Simulation summary

Formula & Symmetry & System & Method & Remark & Result \\
\hline
rhombohedral Ni$_3$Cr$_2$O$_8$ & R$\bar{3}$m & - & r2SCAN+U & the magnetic order is undecided & largest site-resolved magnetic moment 1.66 Bohr magnetons; energetic preference for ferromagnetism over the lowest-lying alternative ordering -7 meV per magnetic atom \\
B2 YCu(211) surface & - & - & DFT (PBE) & - & electron work function 3.12 eV \\
hexagonal Sc$_3$Be$_2$Si$_2$As & P$\bar{6}$m2 & - & DFT (r2SCAN) & - & minimum over directions of the r2SCAN phonon-limited resistivity ρ at 300 K 18.50 uOhm cm; resistivity ratio of the least conductive to the most conductive direction at the r2SCAN level 3.12; Ziman resistivity ρ$_e$-ph at T = 77 K (r²SCAN) 1.85 uOhm cm; phonon-limited TCR at 300 K 0.42 % per K; Drude relaxation time at 300 K (r2SCAN) 25.6 fs; intraband plasma energy at the r2SCAN level 2.83 eV \\
tetragonal Ti$_2$Ag & I4/mmm & at the lattice parameters of Zr$_2$Ag & DFT (PBEsol) & - & average distance from each atom to its closest neighbor 2.968 Å; mean distance between the titanium site and the 12 closest atoms 3.066 Å \\
monoclinic Cs$_3$Co$_2$O$_5$ & Cm & - & r2SCAN+U & - & calculated direct gap E$_g$^dir 1.66 eV \\
hexagonal WP & P6$_3$/mmc & - & DFT (r2SCAN) & - & E$_f$ -0.35 eV per atom \\
hexagonal YNiAl & P$\bar{6}$2m & - & DFT (r2SCAN) & - & average C$_{abs}$/V of a small sphere in water (λ = 700–1350 nm) 7.0 μm² per μm³; average C$_{abs}$/V of a small sphere in water (λ = 400–700 nm) 15.4 μm² per μm³ \\
tetragonal Na$_2$MgZnAs$_2$ & P$\bar{4}$m2 & - & DFT (r2SCAN) & - & calculated bandgap 1.10 eV \\